First-principles data

Compound	Symmetry	Functional	Inverse range of the screening [Å⁻¹]
Ag2CdS3SeSi	Cm	a fit to the RPA's screening (on r2SCAN's bands)	1.26
Bi3NaS5	C2/m	a fit to the RPA's screening (on r2SCAN's bands)	1.19